{"formula": "SnV2Cl6 (tin vanadium chloride)", "sg": "C2/m, #12", "xc": "r²SCAN+U+rVV10", "occupied Cl 3p band center relative to the valence band maximum [eV]": -3.96}
{"formula": "Mg-Sc-Ru compound MgSc3Ru2", "sg": "P4/mmm, #123", "xc": "HISS+SOC", "density of electronic states g(E) within roughly 0.2 eV on either side of the Fermi level [states/eV per atom]": 0.583}
{"formula": "δ′-NbN", "sg": "P63/mmc", "case": "electrons", "xc": "HSE06 with spin–orbit coupling", "S (300 K, doping 1e+18 cm⁻³) [μV K⁻¹]": 7, "S (300 K, doping 1e+19 cm⁻³) [μV K⁻¹]": 7, "S (300 K, doping 1e+20 cm⁻³) [μV K⁻¹]": 7, "S (300 K, doping 1e+21 cm⁻³) [μV K⁻¹]": 6}
{"formula": "AlSnTe3 (aluminum tin telluride)", "sg": "P-31m, #162", "case": "at the lattice parameters of AlGeTe3", "xc": "rMS-RPBEl", "remark": "doubtful", "me* [m0]": 0.37}
{"formula": "YInTe3", "sg": "Ama2", "xc": "r²SCAN shifted to the HSE06 gap with spin–orbit coupling", "static refractive index n(0)": 2.80, "ε∞": 7.86, "589 nm refractive index": 3.36, "birefringence in the long-wavelength limit": 0.226, "double refraction for 589 nm light": 0.490, "direct absorption edge (α = 1 μm⁻¹) [eV]": 1.65}
{"formula": "Pd3Si0.5P0.5", "sg": "Pnma", "case": "random alloy", "xc": "DFT (r2SCAN)", "atomic volume [A^3/atom]": 15}
{"formula": "Cd3ZnSe4", "sg": "P-43m", "case": "Se on Cd's site, in the growth that favours it most", "xc": "r²SCAN+rVV10 with HSE06 band edges", "remark": "further charges may be stable", "defect formation energy E^f for a mid-gap Fermi level [eV]": 1.50}
{"formula": "BiCdInS4 (bismuth cadmium indium sulfide)", "sg": "Imma, #74", "xc": "r²SCAN with spin–orbit coupling", "spin splitting of the valence band [meV]": 0.00, "valence-band spin-splitting strength αv [eV Å]": 0.00, "conduction-band spin splitting [meV]": 0.00, "spin-splitting coefficient αCB [eV Å]": 0.00}